Formula; Space group; Theory; Remark; Mean altermagnetic splitting in HSE06 [eV]
KTeCl6; C2/c; a test of r2SCAN+rVV10's magnetic order (no splitting calculated); not an altermagnet; 0.000
trigonal SrMn2F6; P-31m, #162; a test of r2SCAN+U's magnetic order (no splitting calculated); not an altermagnet; 0.000